First-principles data

At the SOGGA11 level, PdAuMg [I4mm] shows a cell volume (Z = 2) of 101.6 Å³.
At the PET-OMat-S (machine-learned potential) level, MoGeSi [Cmcm] shows a cell volume (Z = 4) of 173.3 Å³.
According to r2SCAN, Ge4CO6 [F-43m, #216] has a cell volume (44 atoms) of 664.0 Å³ and a volume per atom of 15.09 Å³.
According to r²SCAN+rVV10, C8H24F6N7NiP [P-1] has a cell volume (Z = 1) of 381.6 Å³.
According to r2SCAN, Sr2NdBiO6 [P21/c] has a cell volume of 312.0 Å³ and a number of atoms in the cell of 20.
According to r2SCAN, ZnMoCl6 [R-3, #148] has a cell volume (hexagonal axes) of 532.0 Å³ and a number of atoms in the cell of 24.
According to r2SCAN, Pb3Sn2ZnS6 [P4mm, #99] has a cell volume of 300.0 Å³ and a number of atoms in the cell of 12.
At the r²SCAN+D3(BJ)-ATM level, In7P6As [Cm, #8] shows a cell volume of 723.7 Å³ and a number of atoms in the cell of 28.
At the PBEsol0 level, HfSTe [F-43m, #216] shows a cell volume (Z = 16) of 1311 Å³.
At the r2SCAN level, BaAg2SiTe2SSe [Cm, #8] shows a cell volume of 456.1 Å³ and a number of formula units Z of 2.
At the r2SCAN level, SrRuP [P4/nmm, #129] shows a cell volume (Z = 2) of 146.7 Å³.
According to SevenNet-l3i5 (machine-learned potential), LuScTa2O8 [P2, #3] has a cell volume of 148.0 Å³ and a number of formula units Z of 1.
According to r2SCAN, Ti7CN6 [R-3m, #166] has a cell volume (hexagonal axes) of 401.9 Å³ and a number of atoms in the cell of 42.
At the r2SCAN level, TaW5Cr [Fmm2, #42] shows a cell volume of 436.3 Å³ and a number of formula units Z of 4.
At the r2SCAN level, Mo8Co [I4/mmm, #139] shows a cell volume (Z = 2) of 274.2 Å³.
At the Tersoff (force field) level, 18H-SiC shows a cell volume of 352.7 Å³ and a number of atoms in the cell of 36.
At the r²SCAN+rVV10 level, BaAgSb2 [P4/nmm, #129] shows a cell volume of 244.0 Å³ and a number of atoms in the cell of 8.
At the r²SCAN+rVV10 level, AgCd2InSe4 [Pmn2_1, #31] shows a cell volume of 448.3 Å³ and a number of atoms in the cell of 16.
At the AM05 level, Ge4Si [R-3m, #166] shows a cell volume (hexagonal axes) of 675.0 Å³ and a number of formula units Z of 6.
At the PET-OMat-S (machine-learned potential) level, NbW4 [R-3m, #166] shows a cell volume (hexagonal axes) of 247.9 Å³ and a number of formula units Z of 3.
According to PET-OMAD-S (machine-learned potential), MgPt [P-6m2, #187] has a cell volume of 31.87 Å³ and a number of formula units Z of 1.
At the PET-OMAD-S+D3(BJ) (machine-learned potential) level, ordered AlP0.875As0.125 [Fmm2, #42] shows a cell volume of 1294 Å³, a number of atoms in the cell of 64 and a volume per atom of 20.22 Å³.
At the r2SCAN level, Mg2Ga2O3 [P-3m1, #164] shows a cell volume of 894.0 Å³ and a number of formula units Z of 11.
According to r²SCAN+rVV10, Tl2HgO2 [Pnnm, #58] has a cell volume (10 atoms) of 212.7 Å³.